When VNb₂Ta₂N₅ (P6̄m2, No. 187) is calculated with DFT-PBEsol, the atomic volume is 10.2 Å³/atom.
We ran PET-MAD-S 1.6 (machine-learned potential) on CaRbCsCl₂Br₂ (I4mm, No. 107) and found that its atomic volume is 36.6 Å³/atom.
We ran r²SCAN+rVV10 on Na(110)/CoO-terminated PtCoO₂(011̄1) (delafossite type) and found that its equilibrium interfacial distance d_0 is 0.98 Å.
When a BaS₃(100) slab (Aea2, No. 41) (10.3 Å film) is calculated with DFT-HSE06, the surface electron affinity is 2.71 eV.
When a-Ge₂₃Si₆Se₇₁ is calculated with r²SCAN+rVV10 (remark: a learned potential made the glass), the specific mass is 3.98 g/cm³.
We ran DFT-HSE06 on Ni₆PdPt₂Mn₃ (Pmm2, No. 25) and found that its calculated band gap is 0.00 eV.
When Sc5Pd6In (Immm) is calculated with DFT-r2SCAN, the plasma energy is 4.42 eV, the rms electron group velocity at E_F is 4.83 ×10⁵ m/s, the ρ_0 × λ is 13.0 ×10⁻¹⁶ Ω m², the ω_p,min is 3.80 eV, the highest plasma frequency ω_p in any direction is 5.15 eV and the electrical resistivity times electron mean free path (ρ·λ) for transport along the best axis is 9.99 ×10⁻¹⁶ Ω m².
We ran r²SCAN + spin-orbit coupling on Ga₅As₂PS₃ (Pmm2, No. 25) and found that its ratio of a-axis electrical conductivity to relaxation time at 900 K without doping is 0.00056 ×10¹⁸ per Ω m s, its undoped electrical conductivity over relaxation time along the b axis at 900 K is 0.00016 ×10¹⁸ per Ω m s and its undoped electrical conductivity over relaxation time along the c axis at 900 K is 0.00022 ×10¹⁸ per Ω m s.
We ran r²SCAN with HSE06 band edges on Ti2AlN on Cd2SeTe(001) (remark: this method failed a lab check: a barrier's change between two contacts on one III–V crystal; this method failed a lab check: a barrier's change between two nitrides or other such compounds on Si or Ge) and found that its Schottky barrier height for electrons is -0.243 eV and its Schottky barrier height for holes is 1.34 eV.
When CoPd3 (P4/mmm) (+2% biaxial strain in the (001) plane, other dimensions held) is calculated with DFT-PBEsol (remark: without LO-TO splitting), the maximum zone-center phonon frequency (no LO-TO splitting) is 232 cm-1.
We ran DFT-r2SCAN on CaCuN (Cmcm) and found that its atomic volume is 17.0 Å³/atom.
When Cs2Al2As2O7 (Imm2) is calculated with DFT-r2SCAN, the effective hole mass parallel to b is 2.2 m₀ and the hole effective mass along the a axis is 5.9 m₀.
When Pu2C3-type Y₂C₃ is calculated with DFT-r2SCAN, the daylight transmittance at a film thickness of 10 nm is 48 %, the localized surface plasmon resonance quality factor −ε_1/ε_2 at 633 nm is 0.97, the optical reflectivity at a wavelength of 633 nm is 67 % and the polarization-dependent reflectance difference (633 nm) is 0 points.
When RaVN2 (Cmce) is calculated with DFT-r2SCAN, the density of states effective mass for electrons is 5.3 m₀, the effective DOS N_c (T = 300 K) is 3.1e+20 per cm³, the splitting between the lowest and second-lowest conduction bands is 0.00 eV, the effective mass of holes is 1.7 m₀, the density-of-states mass m_d* for holes is 1.6 m₀ and the effective density of states in the valence band at room temperature is 5e+19 per cm³.
We ran DFT-r2SCAN on Ga₇Cu₅Sc (Imm2, No. 44) and found that its C11 is 175 GPa, its C12 is 77.3 GPa, its C13 is 66.8 GPa, its C22 is 165 GPa, its C23 is 82.3 GPa and its C33 is 224 GPa.
When Zn₂AuBaGe (I4mm, No. 107) is calculated with DFT-r2SCAN, the Δ_SC is 0.073 meV, the λ_L is 49 nm, the superconducting coherence length is 1500 nm, the renormalized Sommerfeld coefficient γ_0(1 + λ_ep) is 5.7 mJ/(K² mol of formula units), the spin-summed density of states at the Fermi energy is 0.33 per eV per atom and the intraband plasma frequency Ω_p is 4.9 eV.
When ScRhAl (Imma) is calculated with DFT-r2SCAN, the plasma energy is 4.43 eV, the rms electron group velocity at E_F is 4.43 ×10⁵ m/s, the ρ_0 × λ is 12.1 ×10⁻¹⁶ Ω m², the ω_p,min is 3.47 eV, the highest plasma frequency ω_p in any direction is 5.12 eV and the electrical resistivity times electron mean free path (ρ·λ) for transport along the best axis is 9.49 ×10⁻¹⁶ Ω m².
When TaNi5 (F-43m) (+2.4% uniaxial strain along [111]) is calculated with DFT-PBEsol, the atomic volume is 11.6 Å³/atom.
When Ni₃RuLu₂ (R3̄m, No. 166) (-3.6% biaxial strain in the (10-10) plane, other dimensions held) is calculated with DFT-PBEsol, the calculated band gap is 0.00 eV.
We ran r²SCAN+rVV10 on PdSb₂(111) on a Ni(111) substrate and found that its work of separation per unit area is 2.65 J/m2 and its minimum interfacial distance is 2.43 Å.
When Cs3BaBi4O12 (Im-3m) is calculated with r²SCAN+rVV10, the decomposition energy ΔE_d (compound minus competing phases) is 26 meV atom⁻¹ and the total density of states (TDOS) at E_F is 0.06 per eV per atom.
When AlV (P2₁/m, No. 11) is calculated with DFT-r2SCAN, the electron-phonon resistivity at 300 K is 25.5 micro-ohm cm.
We ran DFT-r2SCAN on AgNiY₃ (C2/m, No. 12) and found that its Y 4d contribution to N(E_F) in states per eV per Y atom is 1.05, its Ni 3d contribution to N(E_F) in states per eV per Ni atom is 0.32 and its Ag 4d contribution to N(E_F) in states per eV per Ag atom is 0.054.
We ran DFT (LDA) on SnAlV₄ (I422, No. 97) and found that its electronic density of states near the Fermi level (within about 0.2 eV) is 0.994 states/eV per atom.